Simulation summary

Y5CoAu4 (P4/mmm) / r2SCAN meta-GGA / E_f: -0.8 eV/atom
Hf2ZnGa (Fm-3m) / r2SCAN meta-GGA / E_f: -0.3 eV/atom
Ti6BAs2 (P-62m) / r2SCAN meta-GGA / E_f: -0.9 eV/atom
VNi (P4/nmm) / r2SCAN meta-GGA / E_f: -0.2 eV/atom
Ca2Ag2ZrSe4S (Cm) / HSE06 hybrid DFT / E_f: -1.4 eV/atom
Nb3WCN2 (Imm2) / PET-OMAD-S (machine-learned potential) / E_f: -0.8 eV/atom
NaLi2Sb (Fm-3m) / r2SCAN meta-GGA / E_f: -0.7 eV/atom
BeV2O4 (I4_1/a) / r²SCAN+U / E_f: -2.6 eV/atom
La2RuZn3 (R-3m) / SCAN+rVV10 (remark: doubtful: it includes the strain energy of another functional's geometry) / E_f: -0.3 eV/atom
LaCo2BC (I4mm) / SevenNet-l3i5 (machine-learned potential) / E_f: -0.4 eV/atom
ScRhAu4 (C2/m) / PET-OMAD-S (machine-learned potential) / E_f: -0.4 eV/atom
SrMg3In (P6_3mc) / r2SCAN meta-GGA / E_f: -0.2 eV/atom
MgCd2SnO4 (Imm2) / mBEEF (remark: doubtful: it includes the strain energy of another functional's geometry) / E_f: -1.4 eV/atom
CrRh4RuAl2 (P4/mmm) / BEEF-vdW / E_f: -0.5 eV/atom
SrRhPdSn2 (P4/nmm) / r2SCAN meta-GGA / E_f: -0.7 eV/atom
Hf3NiGe3 (C2/m) / r2SCAN meta-GGA / E_f: -0.7 eV/atom
BaMo3Se3 (P6_3/m) / r2SCAN meta-GGA / E_f: -1.0 eV/atom
V3CrAl (C2/m) / r2SCAN meta-GGA / E_f: -0.1 eV/atom
Au2MgSiTe4 (I-4) / PET-MAD-S 1.6 (machine-learned potential) / E_f: -0.3 eV/atom
Fr3ScF6 (I4/m) / PET-MAD-S 1.6 (machine-learned potential) / E_f: -3.5 eV/atom
Y3Rh2PtIn3 (P-62m) / r2SCAN meta-GGA / E_f: -0.9 eV/atom
Th2AlC2 (I4/mmm) / r²SCAN+rVV10 / E_f: -0.5 eV/atom
TlCrVI6 (P312) / HSE06 hybrid DFT (remark: doubtful: it includes the strain energy of another functional's geometry) / E_f: -0.9 eV/atom
FrAl5S8 (C2/m) / r2SCAN meta-GGA / E_f: -1.3 eV/atom